Task: estimate the r2SCAN meta-GGA result for VPd9Ga2 in P4/mmm.
Answer: number of 4p electrons per gallium atom in filled states 1.9 and occupied Ga 4p band center relative to the Fermi level -3.86 eV

Task: estimate the r2SCAN+U+rVV10 result for Cs2KNiBr6 in P-3m1.
Answer: Ni local moment 1.45 Bohr magnetons and Br local moment -0.06 Bohr magnetons

Q: What does r2SCAN meta-GGA give for MnAu14Sb in Amm2?
A: The number of 3d electrons per manganese atom in filled states is 5.5, the occupied Mn 3d band center relative to the Fermi level is -3.69 eV, the number of 5d electrons per gold atom in filled states is 9.8, the occupied Au 5d band center relative to the Fermi level is -4.38 eV, the number of 5s electrons per antimony atom in filled states is 1.8 and the occupied Sb 5s band center relative to the Fermi level is -9.70 eV.

Task: estimate the r2SCAN+U result for MgFeAl6Si2O12(BO3)2 in #26.
Answer: number of 2p electrons per boron atom in filled states 1.1, normalized first moment of the occupied B 2p projected density of states about the VBM -6.98 eV, number of 2p electrons per oxygen atom in filled states 5.2 and normalized first moment of the occupied O 2p projected density of states about the VBM -4.90 eV

Q: What does r2SCAN meta-GGA give for CoNi3Si8 in #65 (under biaxial strain of +1.5% in the (010) plane)?
A: The a-axis lattice constant is 7.671 Å, the lattice constant b is 10.52 Å, the lattice parameter c is 3.838 Å, the crystal density is 4.929 g cm⁻³, the average distance from each atom to its closest neighbor is 2.309 Å and the shortest Co–neighbor distance in the first coordination shell is 2.295 Å.

Q: What does r2SCAN with HSE06 band edges give for selenium substituting for sulfur in Th2S5 in #60 (8d site (0.1, 0.4, 0.15), growth conditions most favorable to the defect) (remark: further charges may be stable)?
A: The formation energy ΔEf with the Fermi level at the center of the bandgap is 0.15 eV.

Task: estimate the DFT (r2SCAN) result for NiMnF6 in #148 (start: r²SCAN).
Answer: band gap of the r2SCAN starting point for G0W0 1.94 eV

Q: What does r2SCAN with HSE06 band edges give for a vanadium monovacancy in tetragonal scheelite BVO (defect formation energy minimized over growth conditions)?
A: The formation energy ΔEf with the Fermi level at the center of the bandgap is 4.19 eV.

Task: estimate the r2SCAN+rVV10 result for NaSrAs in #62.
Answer: minimum Na–As interatomic distance 2.95 Å and minimum Sr–As interatomic distance 3.19 Å

Q: What does r2SCAN meta-GGA give for GaHfN in #28?
A: The crystal density is 10.28 g cm⁻³, the formation energy ΔEcp relative to the most competing phases is 82 meV atom⁻¹, the energy of cohesion is 5.86 eV/atom and the N(EF) is 0.27 per eV per atom.

Task: estimate the r2SCAN meta-GGA result for SrMg2Rh in #63.
Answer: ρλ along the worst axis 24.1 ×10⁻¹⁶ Ω m²

Task: estimate the HSE06 hybrid DFT result for Cs4AtCl3 in #65.
Answer: calculated direct band gap 4.70 eV, calculated band gap with SOC 3.99 eV and calculated minimum direct band gap with spin-orbit coupling 3.99 eV

Task: estimate the r2SCAN+rVV10 with HSE06 band edges result for a copper monovacancy in chalcostibite copper antimony disulfide (defect formation energy minimized over growth conditions) (remark: further charges may be stable).
Answer: defect formation energy at the valence band maximum (q = -1) 0.99 eV

Task: estimate the r2SCAN meta-GGA result for Cu4Mo5O17 in #2.
Answer: electron effective mass along a direction 4° from [001] 2.8 m_0, electron effective mass at 13° from the normal to the ac plane 4.3 m_0 and electron mass in a direction 8° away from the perpendicular to the b–c plane 18 m_0

Task: estimate the HSE06+SOC result for p-type carriers in Na14Cd2O9 in #147 (remark: The holes are so heavy that they may hop rather than move in bands, which the calculation assumes).
Answer: Seebeck coefficient α for a doping density of 1e+18/cm³ at 300 K 826 μV K⁻¹, Seebeck coefficient α for a doping density of 1e+19/cm³ at 300 K 627 μV K⁻¹, Seebeck coefficient α for a doping density of 1e+20/cm³ at 300 K 429 μV K⁻¹ and Seebeck coefficient α for a doping density of 1e+21/cm³ at 300 K 234 μV K⁻¹

Task: estimate the r2SCAN+rVV10 with HSE06 band edges result for monolayer MoTeS stacked on monolayer MoSSe (remark: this method failed a lab check: barrier for holes).
Answer: valence-band edge of MoSSe above that of MoTeS 0.590 eV

Task: estimate the r2SCAN+rVV10 result for Pnma LaGaO3(110) on P63/mmc MoSe2(0001).
Answer: work of separation 0.364 J/m², shortest interatomic distance across the interface 3.13 Å and interface dipole Δ -0.109 eV

Task: estimate the r2SCAN meta-GGA result for PtBiAs in #198 (remark: metallic, and in good metals electrons carry most of the heat).
Answer: bulk/shear modulus ratio 2.04, compressional wave velocity 3.97 km/s, transverse wave speed cT 2.16 km/s, average speed of sound 2.41 km/s, Debye temperature 257 K and amorphous limit of the lattice thermal conductivity 0.59 W/mK

Task: estimate the r2SCAN+U result for ZrGeMoO6 in #102.
Answer: electron eff. mass (ab plane) 5.0 m_0 and electron effective mass along c 18 m_0

Q: What does r2SCAN meta-GGA give for La3MnFeS7 in #173?
A: The magnitude of the Mn quadrupole coupling constant is 4.28 MHz, the highest-frequency Mn NQR line is 1.28 MHz, the principal EFG component Vzz at the Fe site is -0.45 ×10²¹ V/m² and the asymmetry parameter of the electric field gradient at Fe is 0.00.

Task: estimate the r2SCAN+rVV10 result for non-crystalline indium hafnium oxide (In0.74Hf0.26O1.63) (remark: a learned potential made the glass).
Answer: optical dielectric constant 4.40 and ε(0) 17.8

Q: What does r2SCAN shifted to the HSE06 gap give for iron tetraphosphide (FeP4) in #14?
A: The 589 nm refractive index along an indicatrix axis inclined at 27° to a is 4.13, the refractive index (589 nm, 36° from c) is 4.38 and the nb(589 nm) is 4.54.

Task: estimate the DFT (PBEsol) result for LaYCo in Immm (-0.8% uniaxial strain along [100]).
Answer: electronic DOS in a window of about ±0.2 eV centered on the Fermi energy 0.931 states/eV per atom, ΔE vs. the undeformed cell 0.374 meV atom⁻¹ and σ (uniaxial, tension positive) -0.637 GPa

Q: What does r2SCAN meta-GGA give for LiRh2Zn3 in #65?
A: The Rh 4d PDOS at EF (states/eV/Rh atom) is 0.33 and the Zn 3d PDOS at EF (states/eV/Zn atom) is 0.011.